{"formula": "cubic ordered Mg0.25Hg0.75S", "sg": "P-43m", "case": "interstitial H atom (H_i)", "xc": "HSE06", "transition level above valence band (+1/0) [eV]": 1.37, "transition level below conduction band (+1/0) [eV]": 0.00}